DFT-r2SCAN gives a dilute Sb impurity in rhombohedral platinum monoboride (R-3m) a heat of solution of Sb on B's site of 2.62 eV, a heat of solution of Sb on B's site at saturation of 3.20 eV, a change of volume by one atom of Sb on B's site of 16.4 Å³ and a binding energy of Sb on B's site with a vacancy of 1.05 eV.